Simulation summary

1. La2Rh7 (R-3m, rhombohedral): DFT-r2SCAN energy of formation -0.5 eV per atom
2. YPt2Si (Pnma, orthorhombic): the learned potential PET-MAD (at r2SCAN's structures) formation energy by a learned potential -1.256 eV per atom, height above the mixture of other formulas by a learned potential -42 meV per atom, pressure by a learned potential at DFT's cell 0.0 GPa
3. La3Rh9Sn3Si2 (P-62m, hexagonal): DFT-r2SCAN interband ε2 (0.5 eV) 49, interband ε2 (0.75 eV) 36, interband ε2 (1 eV) 42, interband ε2 (1.25 eV) 35, interband ε2 (1.5 eV) 24, interband ε2 (2 eV) 17
4. Ta2VNi6Ga3 (Immm): DFT-r2SCAN energy of formation -0.3 eV per atom
5. B20 PdAl, Sn-on-Al substitution (SnAl), 1 in 16: DFT-r2SCAN (remark: doubtful) substitution energy 1.1 eV
6. Pnma BiCuS2(001) on Amm2 BaTiO3(100): r2SCAN+rVV10 work of separation 0.572 J/m², shortest distance across 1.96 Å, interface dipole 0.00297 eV
7. BaCuZn4 (C2/m, monoclinic): DFT-r2SCAN elastic constant (C44) 6.6 GPa, elastic constant (C55) 17.1 GPa, elastic constant (C66) 22.9 GPa, elastic constant (C15) -5.9 GPa, elastic constant (C25) -17.4 GPa, elastic constant (C35) -2.3 GPa
8. Sr4Bi2O (P21/m, monoclinic): r2SCAN+rVV10 shifted to the HSE06 gap calculated onset above band gap 0.24 eV, onset of direct absorption at 10 per μm 1.78 eV, direct absorption at 589 nm 16 per μm, efficiency of an ideal solar cell 0.5 μm thick by direct absorption 15.4 %
9. cubic Si(100)/t-HfO2(100) interface, coincidence cell 2: r2SCAN+rVV10 work of separation 1.57 J/m², shortest distance across 1.66 Å, interface dipole 1.91 eV
10. ordered Hg0.5Cd0.5Te0.5Se0.5 (R3m, rhombohedral): DFT-r2SCAN net moment 0.0 μB per atom
11. Co3Zn2 (R-3m, rhombohedral): DFT-r2SCAN mean Bader charge (Co) -0.05 e, mean Bader charge (Zn) 0.07 e
12. Pt2Cu5Au2 (C2/m, monoclinic): DFT-r2SCAN states at the Fermi level per eV per atom of its element (Pt 5d) 0.33, states at the Fermi level per eV per atom of its element (Cu 3d) 0.11, states at the Fermi level per eV per atom of its element (Au 5d) 0.087